First-principles data

Crystal	Symmetry	Method	Cell volume V (hexagonal axes) [Å³]	Number of atoms in the cell	Volume per atom [Å³]
Al$_{2}$CO (aluminium monoxycarbide)	R-3m, No. 166	GGA-PBEsol	238.9	24	9.953